r2SCAN+U run on Y2W2O7 [C2/m] finished: bulk elastic modulus = 194 GPa